Simulation summary

| formula | space group | functional | density of states at the Fermi level [per eV per atom] |
|---|---|---|---|
| EuRuRhGe2 | I-4m2, No. 119 | r²SCAN | 0.61 |
| LaNb2Ge2 | I4/mmm | r²SCAN | 0.32 |
| Ir4Zn | I4/m, No. 87 | r²SCAN | 0.49 |
| NiRh4Ir7 | P-1, No. 2 | r²SCAN | 1.15 |
| Zn13Al3 | Amm2 | r²SCAN | 0.27 |
| Y2AlGe | Amm2, No. 38 | r²SCAN | 0.34 |
| ScCo4Cu | F-43m | r²SCAN | 0.74 |
| LaMgZn17 | R3m, No. 160 | r²SCAN | 0.22 |
| Sn4(PO4)3 | R3c | r²SCAN | 0.37 |
| MnCoCuZn | F-43m, No. 216 | r²SCAN | 0.28 |
| ScNi4P3 | P4/mmm, No. 123 | r²SCAN | 0.55 |
| Ba2Pd4SnGe3 | P-4m2, No. 115 | r²SCAN | 0.54 |
| In3O3N | Ima2, No. 46 | r²SCAN | 0.012 |
| Zr2NiP2 | P63/mmc, No. 194 | r²SCAN | 0.15 |
| Mn2CrGa | P4/mmm, No. 123 | r²SCAN | 0.52 |
| IrGa2Al | Cmcm | r²SCAN | 0.32 |